{"formula": "C₈H₇NdO₉(011) surface", "sg": "P1̄, #2", "case": "top layer H, then a half-occupied layer of H and O, from the bulk band edges", "xc": "HSE06", "remark": "4f levels left out", "surface electron affinity [eV]": 1.4}
{"formula": "La₃FeSiS₇(101̄1) surface", "sg": "P6₃, #173", "case": "top layer a half-occupied layer of S, then LaS, from the bulk band edges", "xc": "r2SCAN", "surface electron affinity [eV]": 4.1}
{"formula": "Sr2Co(PO4)2", "sg": "P21/c", "case": "(010) surface, ending in Sr over O, from the bulk band edges", "xc": "HSE06", "surface electron affinity [eV]": 1.0}
{"formula": "BaSc2Si3O10", "sg": "P21/m", "case": "(130) surface, ending in O over O and O, from the bulk band edges", "xc": "r2SCAN", "surface electron affinity [eV]": 2.2}
{"formula": "AgAlSe₂(011̄8) surface", "sg": "R3̄m, #166", "case": "top layer Se, then AgAl, from the bulk band edges", "xc": "r2SCAN", "surface electron affinity [eV]": 4.9}
{"formula": "(NH₄)₂PaF₇(100) surface", "sg": "P2₁/c, #14", "case": "top layer H, then a half-occupied layer of H₂F₂ and N, from the bulk band edges", "xc": "HSE06", "surface electron affinity [eV]": 3.1}
{"formula": "SrSbAsO₆(101̄1) surface", "sg": "P312, #149", "case": "top layer 2 O, then Sb, from the bulk band edges", "xc": "r2SCAN", "surface electron affinity [eV]": 3.7}
{"formula": "ZnSnAsP", "sg": "I212121", "case": "(101) surface, ending in half a plane of P over Zn, from the bulk band edges", "xc": "r2SCAN", "surface electron affinity [eV]": 4.2}
{"formula": "BaYCuTe3", "sg": "Cmcm", "case": "(130) surface, ending in Cu over Ba, from the bulk band edges", "xc": "HSE06", "surface electron affinity [eV]": 3.1}
{"formula": "RhNiP(100) surface", "sg": "P4/nmm, #129", "case": "slab thickness = 5.2 Å", "xc": "PBEsol", "surface electron affinity [eV]": 5.0}
{"formula": "ordered Sn₀.₅Ge₀.₅Te", "sg": "Pmc2₁, #26", "case": "freestanding sheet, 3 layers thick", "xc": "rVV10", "remark": "doubtful", "surface electron affinity [eV]": 3.5}
{"formula": "BaBi₂F₁₂", "sg": "P1̄, #2", "case": "freestanding sheet, 2 layers thick", "xc": "r²SCAN+D4", "surface electron affinity [eV]": 7.5}
{"formula": "TlAgTe(001) surface", "sg": "Pnma, #62", "case": "top layer Tl, then Te, from the bulk band edges", "xc": "HSE06", "surface electron affinity [eV]": 3.2}
{"formula": "gaspéite (NiCO₃)", "case": "(101̄0) surface, top layer O, then NiCO, from the bulk band edges", "xc": "r²SCAN+U", "surface electron affinity [eV]": 3.3}
{"formula": "MnSc₂O₄(111) surface", "sg": "Fd3̄m, #227", "case": "top layer a half-occupied layer of Sc, then Mn, from the bulk band edges", "xc": "HSE06", "surface electron affinity [eV]": -0.6}
{"formula": "Ag₂InAlTe₄(101) surface", "sg": "I4̄, #82", "case": "top layer Ag, then Te, from the bulk band edges", "xc": "HSE06", "surface electron affinity [eV]": 4.0}